Computed values

| formula | symmetry | functional | lowest zone-centre optic mode frequency (negative when imaginary) [1/cm] |
|---|---|---|---|
| CaYC4 | Cmmm | DFT (PBEsol) | 95.27 |
| TiVCSi | Pmm2 | PET-MAD-S 1.6 (machine-learned potential) | 118.5 |